First-principles data

According to DFT (LDA), orthorhombic ordered Ge0.1Si0.9 (Imm2, #44) has a cell volume (20 atoms) of 397.8 Å³.
According to DFT-HSE06, monoclinic Cu3Ag3Sn2Sb2 (Pm, #6) has a cell volume (10 atoms) of 197.4 Å³ and a volume per atom of 19.74 Å³.
At the PET-MAD-S 1.6+D3(BJ) (machine-learned potential) level, ZrGe5N8 (R-3m) shows a cell volume (hexagonal axes) of 439.9 Å³, a number of formula units Z of 3 and a volume per atom of 10.47 Å³.
According to DFT-r2SCAN, hexagonal NaCu2 (P6/mmm, #191) has a cell volume (3 atoms) of 44.80 Å³.
At the r²SCAN+U level, monoclinic Fe5Ga2O10 (C2, #5) shows a cell volume (136 atoms) of 1465 Å³.
At the DFT-r2SCAN level, hexagonal Al(IO3)3 (P6_3, #173) shows a cell volume (Z = 2) of 370.0 Å³ and a volume per atom of 14.23 Å³.
At the DFT-PBEsol level, LaNdCuO4 (I4mm) shows a cell volume (Z = 2) of 186.3 Å³ and a volume per atom of 13.31 Å³.
At the GFN1-xTB (tight binding) level, hexagonal TiO (P-62m, #189) shows a cell volume (6 atoms) of 60.53 Å³.
At the DFT-PBE level, tetragonal Sr2BiNbO6 (P4/mmm, #123) shows a cell volume (10 atoms) of 155.6 Å³.
According to MACE-MPA-0 (machine-learned potential), tetragonal BaCuSeF (P4/nmm, #129) has a cell volume of 171.0 Å³ and a number of formula units Z of 2.
At the mBEEF level, trigonal InAl5P3Sb3 (P3m1, #156) shows a cell volume (Z = 1) of 305.2 Å³.
At the r²SCAN+rVV10 level, orthorhombic SrPb4S5 (Immm, #71) shows a cell volume of 529.4 Å³ and a number of atoms in the cell of 20.
At the r²SCAN+D3(BJ) level, hexagonal Hf3IrAl3Si2 (P-62m, #189) shows a cell volume of 146.0 Å³, a number of atoms in the cell of 9 and a volume per atom of 16.22 Å³.
At the HISS level, tetragonal HfIrIn5 (P4/mmm, #123) shows a cell volume of 149.6 Å³ and a number of atoms in the cell of 7.
At the DFT-PBE level, SrPbLa4O8 (Amm2) shows a cell volume (28 atoms) of 504.1 Å³.
At the B3LYP level, MgPb3SnTe5 (R3m) shows a cell volume (hexagonal axes) of 1036 Å³ and a number of formula units Z of 3.